First-principles data

When La3Ru (Pnma) is calculated with DFT (r2SCAN), the current spin polarization P (majority minus minority) is 0.0 %, the smallest principal value of the plasma frequency tensor is 1.68 eV, the maximum directional plasma frequency ω_p,max is 1.86 eV, the ρλ is 32.6 10⁻¹⁶ Ω m², the ρλ along the best axis is 28.5 10⁻¹⁶ Ω m² and the ρ_0λ along the worst transport axis is 35.9 10⁻¹⁶ Ω m².

We ran DFT (r2SCAN) on Rh4Zr3 (R-3) and found that its current spin polarization P (majority minus minority) is 0.0 %, its smallest principal value of the plasma frequency tensor is 2.44 eV, its maximum directional plasma frequency ω_p,max is 2.61 eV, its ρλ is 22.2 10⁻¹⁶ Ω m², its ρλ along the best axis is 21.1 10⁻¹⁶ Ω m² and its ρ_0λ along the worst transport axis is 22.8 10⁻¹⁶ Ω m².

We ran DFT (r2SCAN) on Ru3Fe (P63/mmc) and found that its current spin polarization P (majority minus minority) is 31 %, its smallest principal value of the plasma frequency tensor is 5.15 eV, its maximum directional plasma frequency ω_p,max is 5.92 eV, its ρλ is 8.4 10⁻¹⁶ Ω m², its ρλ along the best axis is 7.4 10⁻¹⁶ Ω m² and its ρ_0λ along the worst transport axis is 9.0 10⁻¹⁶ Ω m².

When TaCo2Te2 (Pnma) is calculated with r2SCAN+rVV10, the current spin polarization P (majority minus minority) is 0.0 %, the v_F (rms) is 4.38 10⁵ m/s, the smallest principal value of the plasma frequency tensor is 0.35 eV, the ρλ is 23.9 10⁻¹⁶ Ω m², the ρλ along the best axis is 12.7 10⁻¹⁶ Ω m² and the maximum directional plasma frequency ω_p,max is 4.65 eV.

We ran DFT (r2SCAN) on Pt4Y5 (Pnma) and found that its current spin polarization P (majority minus minority) is 0.0 %, its smallest principal value of the plasma frequency tensor is 1.84 eV, its maximum directional plasma frequency ω_p,max is 2.02 eV, its ρλ is 30.1 10⁻¹⁶ Ω m², its ρλ along the best axis is 28.4 10⁻¹⁶ Ω m² and its ρ_0λ along the worst transport axis is 32.1 10⁻¹⁶ Ω m².

We ran r2SCAN+rVV10 on Tl6Sr7Br2 (Cmmm) and found that its current spin polarization P (majority minus minority) is 0.0 %, its v_F (rms) is 8.27 10⁵ m/s, its smallest principal value of the plasma frequency tensor is 0.29 eV, its ρλ is 25.4 10⁻¹⁶ Ω m², its ρλ along the best axis is 16.9 10⁻¹⁶ Ω m² and its maximum directional plasma frequency ω_p,max is 5.00 eV.

When CdRhLa (P-62m) is calculated with DFT (r2SCAN), the current spin polarization P (majority minus minority) is 0.0 %, the smallest principal value of the plasma frequency tensor is 3.26 eV, the maximum directional plasma frequency ω_p,max is 3.53 eV, the ρλ is 20.8 10⁻¹⁶ Ω m², the ρλ along the best axis is 18.8 10⁻¹⁶ Ω m² and the ρ_0λ along the worst transport axis is 22.0 10⁻¹⁶ Ω m².

We ran r2SCAN+rVV10 on anti-ReO3-type Na3N and found that its current spin polarization P (majority minus minority) is 0.0 %, its v_F (rms) is 1.86 10⁵ m/s, its smallest principal value of the plasma frequency tensor is 0.56 eV, its ρλ is 421.8 10⁻¹⁶ Ω m², its ρλ along the best axis is 421.8 10⁻¹⁶ Ω m² and its ρ_0λ along the worst transport axis is 421.8 10⁻¹⁶ Ω m².